{"formula": "Ba4Te2SeS", "sg": "P2/m, no. 10", "case": "mobile electrons", "xc": "r2SCAN with spin–orbit coupling", "Seebeck coefficient (1e+18 cm⁻³ doping, 600 K) [μV/K]": -587, "Seebeck coefficient (1e+19 cm⁻³ doping, 600 K) [μV/K]": -390, "Seebeck coefficient (1e+20 cm⁻³ doping, 600 K) [μV/K]": -200, "Seebeck coefficient (1e+21 cm⁻³ doping, 600 K) [μV/K]": -64}
{"formula": "C18H16O3", "sg": "P-1", "xc": "r2SCAN+rVV10", "effective mass of electrons at an angle of 14° to the crystallographic c axis [m₀]": 5.7, "effective electron mass at 15° to the b* axis [m₀]": 15, "conduction-band effective mass 10° off the bc-plane normal [m₀]": 30}
{"formula": "RbTlCdCl6", "sg": "P312, no. 149", "xc": "r2SCAN+rVV10 shifted to the HSE06 gap", "direct-transition absorption onset at α = 1 × 10⁴ cm⁻¹ [eV]": 3.88, "calculated E_onset − Eg [eV]": 0.21, "direct-transition absorption onset at α = 10 × 10⁴ cm⁻¹ [eV]": 4.22, "direct absorption coefficient at 589 nm [per μm]": 0.00, "photovoltaic efficiency limit of a 0.5 μm film from direct optical transitions [%]": 0.2}
{"formula": "CoVS3", "sg": "P21/m", "xc": "r2SCAN+rVV10", "bulk modulus [GPa]": 81}